Crystal, Space group, Theory, Remark, Result
Ti4AsN2S, "P-6m2, No. 187", r²SCAN, -, cell volume (Z = 1) 99.76 Å³; volume per atom 12.47 Å³
Nb3B4, Immm, PET-OMat-S (machine-learned potential), -, cell volume 148.6 Å³; number of formula units Z 2
Ba2Mg2PbGe (barium magnesium lead germanide), "Imma, No. 74", PET-OMAD-S (machine-learned potential), -, cell volume 733.1 Å³; number of formula units Z 4
pyrite-type RuSe2, -, r²SCAN, -, cell volume 212.9 Å³; number of formula units Z 4
TaSn2 intermetallic, "Fddd, No. 70", GGA-PBEsol, -, cell volume 1049 Å³; number of formula units Z 16
AlAs (aluminum arsenide), "Cmcm, No. 63", GGA-PBEsol, -, cell volume 144.6 Å³; number of formula units Z 4
Ti2TaTc intermetallic, "P4mm, No. 99", r2SCAN+rVV10, -, cell volume 65.56 Å³; number of atoms in the cell 4
BiS2 (bismuth sulfide), "C2/m, No. 12", PET-MAD-S 1.6 (machine-learned potential), -, cell volume 603.3 Å³; number of formula units Z 8
VFe5Cu2, I4/mmm, GGA-PBEsol, doubtful, cell volume (Z = 2) 180.8 Å³; volume per atom 11.30 Å³
WIr2 intermetallic, "Cmcm, No. 63", r²SCAN, -, cell volume 175.6 Å³; number of atoms in the cell 12
NiIr3Si2 (nickel iridium silicide), "P21/m, No. 11", r²SCAN, -, cell volume 154.0 Å³; number of atoms in the cell 12; volume per atom 12.83 Å³
PbGe (lead germanide), "F-43m, No. 216", r2SCAN+rVV10, -, cell volume 254.4 Å³; number of formula units Z 4
BaSrMgP2 (barium strontium magnesium phosphide), "Cm, No. 8", GGA-PBEsol, -, cell volume 557.6 Å³; number of atoms in the cell 20
MnFe3Si (manganese iron silicide), "R3m, No. 160", r²SCAN, -, "cell volume (hexagonal axes, 15 atoms) 173.1 Å³"
GaPTe2Se2, "P1, No. 1", GGA-PBEsol, -, cell volume 169.0 Å³; number of atoms in the cell 6
Ti2Rh4Ni2B (titanium rhodium nickel boride), "I4/mmm, No. 139", r²SCAN, -, cell volume 226.9 Å³; number of formula units Z 2
AuCuSn2 intermetallic, "Pnnm, No. 58", SevenNet-0 (machine-learned potential), -, cell volume 172.1 Å³; number of formula units Z 2
Mo2GaC MAX phase, P63/mmc, HSE, -, cell volume (8 atoms) 104.4 Å³
IrSi (iridium silicide), "P21/c, No. 14", r²SCAN, -, cell volume 110.3 Å³; number of formula units Z 4
Zn4SnSiO8, I-4, rigid-ion Morse (force field), -, cell volume 346.5 Å³; number of formula units Z 2; volume per atom 12.38 Å³
HfTa4CN3, "Cm, No. 8", GGA-PBEsol, -, cell volume 211.6 Å³; number of atoms in the cell 18
Gd2Au2GaP (gadolinium gold gallium phosphide), "P-6m2, No. 187", SevenNet-0 (machine-learned potential), -, cell volume (6 atoms) 128.8 Å³; volume per atom 21.46 Å³
TaV2MoSe6 (tantalum vanadium molybdenum selenide), "R3, No. 146", GGA-PBE, -, cell volume (hexagonal axes) 598.7 Å³; number of atoms in the cell 30; volume per atom 19.96 Å³
TiTa3Nb6 intermetallic, "P21/m, No. 11", r²SCAN, -, cell volume 358.6 Å³; number of atoms in the cell 20
IrTaO4, I41md, r²SCAN, -, cell volume 272.4 Å³; number of formula units Z 4
UZrC2, R-3m, r²SCAN, -, "cell volume (hexagonal axes, 12 atoms) 171.7 Å³"
CaTb2S4 (calcium terbium sulfide), "I-42d, No. 122", r²SCAN, -, cell volume 591.1 Å³; number of atoms in the cell 28
RbCuSi2 (rubidium copper silicide), "P42/mmc, No. 131", HSE, doubtful: two programs disagree under PBEsol, cell volume 361.5 Å³; number of formula units Z 2
cubic double perovskite Sr2MgMoO6, -, PET-OMat-S (machine-learned potential), -, cell volume 508.0 Å³; number of atoms in the cell 40
B5N4As, "I-4, No. 82", DFT-LDA, -, cell volume (20 atoms) 140.9 Å³
ordered Na0.5Li0.5Ge2O3, "P-3m1, No. 164", SevenNet-0 (machine-learned potential), -, cell volume (12 atoms) 155.5 Å³
Hf2TiNiSi4, Pm, r²SCAN, -, cell volume (Z = 1) 125.1 Å³